Calculated properties

compound & symmetry & case & theory & result \\
\hline
Ba5In2Sn5 & C2/m & - & r²SCAN & Drude plasma frequency 1.43 eV; square root of the mean-square Fermi velocity 4.02 ×10⁵ m/s; ρλ 105 ×10⁻¹⁶ Ω m²; plasma frequency along the direction where it is lowest 1.09 eV; max. plasma freq. 1.74 eV; ρλ along the most favorable axis 79.2 ×10⁻¹⁶ Ω m² \\
Al2NP & Cm & - & r²SCAN & effective mass of electrons 0.30 m_0 \\
Ti2Al3Pt3 & R-3m & m/n superlattice, m = 2, n = 2 & PET-OMat-S (machine-learned potential) & formation energy -0.73 eV/atom \\
sodium hydroxide (NaOH) & P2_1/m & - & GW (G0W0 from r2SCAN) & calculated minimum direct band gap 7.35 eV; QP weight at the VBM 0.79; spectral weight of the quasiparticle peak at the CBM 0.87 \\